Simulation summary

Nb3Al5 (Pmmm) by PET-OMat-S (machine-learned potential) => conventional cell volume (Z = 1) 132.1 Å³, volume per atom 16.51 Å³